Simulation summary

| crystal | space group | system | functional | remark | formation energy [eV per atom] | expt. |
|---|---|---|---|---|---|---|
| Na2CN2 | C2/m | - | r²SCAN | - | -0.58 | - |
| tetragonal O6 Sn2 Ti1 | P4_2/mnm | - | r²SCAN | - | -2.32 | - |
| tetragonal Ni8 Pb1 Sn3 Yb4 | P4/mmm | - | rMS-RPBEl | doubtful: it includes the strain energy of another functional's geometry | -0.19 | - |
| Sr3Sn2O7 | I4/mmm | - | r²SCAN | - | -2.56 | - |
| C20H22N2NiO10S2 | P-1 | - | r2SCAN+rVV10 | - | -0.43 | - |
| monoclinic Cl8 Na1 Pu2 | C2/m | - | r2SCAN+rVV10 | - | -2.25 | - |
| orthorhombic O3 Se1 Sr1 | Pnma | - | r²SCAN | - | -2.05 | O3 Se1 Sr1 (phase not stated): formation enthalpy = -250.4 kcal/mol (298 K) |
| tetragonal Cu1 Fe2 In1 Se4 | I-42m | - | r²SCAN | - | -0.43 | - |
| monoclinic F1 H1 In1 N1 O4 | C2/m | - | HSE06+D3 | - | -1.09 | - |
| rhombohedral Sb1 Se3 Sn1 | R-3 | - | HSE06+D3(BJ) | - | -0.26 | - |
| monoclinic Ca2 Ge1 Zn1 | P2_1/m | - | r²SCAN | - | -0.57 | - |
| WMoRh6 | P-6m2 | - | r2SCAN+SOC | - | -0.27 | - |
| orthorhombic Eu3 In2 P4 | Pnnm | - | PBE | - | -0.89 | - |
| GdNi2Hg | Pmma | - | r²SCAN | - | -0.38 | - |
| cubic F10 Fr1 Y3 | Fm-3m | - | r²SCAN | - | -4.26 | - |
| C14H8Cl5O3PS | P-1 | - | r2SCAN+rVV10 | - | -0.27 | - |
| orthorhombic S5 Sn1 Tm2 | Imm2 | - | r²SCAN | - | -1.66 | - |
| trigonal Br6 Na1 Np1 Sr1 | P-31c | - | r2SCAN+rVV10 | - | -2.02 | - |
| tetragonal Al4 Fe1 Ir2 | P4_2/mmc | - | BLYP | doubtful: it includes the strain energy of another functional's geometry | -0.69 | - |
| triclinic Cl2 F5 Sb1 | P-1 | - | r2SCAN+rVV10 | - | -1.84 | - |
| Te2Se | R3m | sheet, 1 layer | LDA | - | 0.11 | - |
| La2Cu2I | P-6m2 | - | r2SCAN+rVV10 | - | -0.68 | - |
| Y3.833In2.167WO12 | R-3 | random solid solution | r²SCAN | - | -3.01 | - |
| Ba2Sr4Bi3F2 | I4/mmm | - | r2SCAN+rVV10 | - | -1.92 | - |